Calculated properties

Within r2SCAN, La2O2(SO4) (space group C2/c) (at 600 K) is found to have a lattice thermal conductivity within one 100 nm grain (a) of 1.2 W/(m K), a lattice thermal conductivity within one 100 nm grain (b) of 1.9 W/(m K) and a lattice thermal conductivity within one 100 nm grain (c) of 2.0 W/(m K). Bi$_{4}$CoFe$_{3}$O$_{8}$(AsO$_{4}$)$_{4}$ (space group P$\bar{1}$) was studied in r2SCAN+U, where its states at the Fermi level equals 0.13 per eV per atom. F-43m BeSe(100) on P42/mnm RuIn3(100) was studied in r2SCAN+rVV10 with HSE06 band edges, where its valence offset (film less substrate) equals -1.06 eV and its conduction offset (film less substrate) equals 1.72 eV. Mg$_{3}$NbPd$_{4}$ (space group P4/mmm) was studied in r2SCAN, where its volume equals 15.7 Å³ per atom. Within r2SCAN, Fe$_{4}$CoSiB$_{2}$ (space group I4/mcm) is found to have a shear modulus of 110 GPa and a Young's modulus of 281 GPa. ordered CuGa$_{0.5}$Al$_{0.5}$Te$_{2}$(101) (space group I$\bar{4}$) (terminated by Te over Ga, from the bulk band edges) was studied in HSE06, where its surface electron affinity equals 3.68 eV. Zr2CuIn (space group P4/mmm) was studied in r2SCAN, where its field gradient's asymmetry (In) equals 0.00, its quadrupole coupling size (In) equals 210 MHz and its highest NQR line (In) equals 34.9 MHz. Within r2SCAN+rVV10, CrAt$_{2}$ (space group C2/m) is found to have a nearest neighbours (Cr–At) of 2.84 Å. Within r2SCAN+U, NaCr$_{3}$O$_{8}$ (space group C2/m) is found to have a rms displacement at 298 K (O, a) of 0.117 Å, a rms displacement at 298 K (O, b) of 0.107 Å and a rms displacement at 298 K (O, c) of 0.115 Å. Within r2SCAN, SnSb (space group P63/mmc) is found to have a shear modulus of 29 GPa and a Young's modulus of 75 GPa. Within r2SCAN+rVV10, SrLaAgS$_{3}$ (space group Pnma) is found to have a nearest neighbours (Ag–S) of 2.55 Å, a nearest neighbours (La–S) of 2.87 Å and a nearest neighbours (Sr–S) of 3.02 Å. C$_{2}$H$_{6}$Zn (space group P2$_{1}$/c) was studied in DD-r2SCANH, where its theoretical smallest direct gap equals 7.511 eV. Within HSE06, a complex of S replacing N and B replacing Al in aluminum nitride (AlN) is found to have a metastable transition level above valence band (+1/0) of 5.15 eV, a metastable transition level below conduction band (+1/0) of 0.44 eV, a metastable transition level above valence band (0/-1) of 5.10 eV and a metastable transition level below conduction band (0/-1) of 0.50 eV. Within r2SCAN, HfAlB$_{4}$ (space group Immm) is found to have an interband ε2 (3 eV) of 13 and an interband ε2 (5 eV) of 12. Within r2SCAN+rVV10, Tl$_{2}$PbThS$_{4}$ (space group P2/m) is found to have an electron density of states mass of 0.52 m_e, an effective density of conduction states at 300 K of 9.4e+18 per cm³, a distance to the next conduction band of 0.02 eV, a hole mass of 0.38 m_e, a hole density of states mass of 0.55 m_e and an effective density of valence states at 300 K of 1e+19 per cm³. Within r2SCAN, barium borophosphate (BaBPO$_{5}$) (space group P3$_{1}$21) is found to have a strongest Raman line of 1100 cm-1, a strongest Raman line percent of area of 15, a strongest Raman line efficiency of 18 ×10⁻⁹ per cm per sr, a total Raman efficiency of 120 ×10⁻⁹ per cm per sr and a mean electronic permittivity of 2.76. The (310) surface of Ti4Mn3Fe (space group Im-3m) was studied in r2SCAN, where its surface energy equals 2.00 J/m². Within r2SCAN, RbSnPO4 (space group P21/m) is found to have an energy of formation of -2.19 eV per atom. CuAu3 (space group P4/mmm) was studied in r2SCAN, where its states at Fermi level with spin-orbit coupling equals 0.29 per eV per atom. Within r2SCAN, diffusion of interstitial C in orthorhombic yttrium fluoride (charge state -2, unpaired electrons: 2) is found to have a migration barrier (along [0 0 1]) of 0.87 eV, a upper bound on the migration barrier (within the (1 0 0) plane) of 0.97 eV and a upper bound on the migration barrier (in all three dimensions) of 1.19 eV. Electrons in BaSn (space group Cmcm) was studied in r2SCAN + spin-orbit coupling (remark: The undoped crystal's own electrons and holes change the coefficient by 10 μV/K or more up to 10²¹ per cm³ at 300 K, up to 10²¹ at 600 K and up to 10²¹ at 900 K, and the second set's often at heavier doping and lower temperature too. Those values hang on the overlap, and on giving electrons and holes the same relaxation time. r2SCAN can close a real gap. HSE06 gives these bands no gap), where its Seebeck coefficient at 600 K (doping 1e+18 per cm³) equals -8 μV/K, its Seebeck coefficient at 600 K (doping 1e+19 per cm³) equals -8 μV/K, its Seebeck coefficient at 600 K (doping 1e+20 per cm³) equals -11 μV/K and its Seebeck coefficient at 600 K (doping 1e+21 per cm³) equals -37 μV/K. Within LDA, InGa4As4P (space group Imm2) is found to have a mean electron mass of 0.03 electron masses. Within r2SCAN, K2LiPdF6 (space group I4/mmm) is found to have a field gradient Vzz (K) of 0.54 ×10²¹ V/m², a field gradient's asymmetry (K) of 0.00, a quadrupole coupling size (K) of 0.789 MHz, a highest NQR line (K) of 0.395 MHz, a field gradient Vzz (Li) of -0.141 ×10²¹ V/m² and a field gradient's asymmetry (Li) of 0.00. NbAgAu (space group P4/nmm) was studied in r2SCAN, where its mean Bader charge (Nb) equals 0.53 e, its mean Bader charge (Ag) equals 0.07 e and its mean Bader charge (Au) equals -0.59 e.